First-principles data

1. CaRh2Al2 (P4/nmm): r2SCAN cell volume V (10 atoms) 179.9 Å³
2. FeCoB2 (Pmn21, no. 31): MACE-MPA-0 (machine-learned potential) unit cell volume (Z = 2) 61.77 Å³, volume per atom 7.721 Å³